DFT results

According to rev-vdW-DF2, chalcopyrite-type zinc silicon diphosphide has a crystallographic density D$_{x}$ of 3.38 g/cm3 and an energy relative to competing phases of -141 meV/atom. As measured, it has a density of 3.35 g/cm³ (chalcopyrite, pycnometric). According to HSE06 with PBE spin-orbit shift and PBE potential alignment, CdS on GaIn3As4 at +0% strain, cation first (remark: positive if it keeps its carrier in the second material) has a valence band offset (VBO) of 1.49 eV and a conduction band edge offset of 0.0707 eV.